Crystal  Symmetry  Theory  Result
C1b PtMnSb  -  r²SCAN  total spin moment per formula unit 4.16 μB
trigonal Ca2SrP2  No. 164  r2SCAN+rVV10  net magnetic moment 0.00 μB per formula unit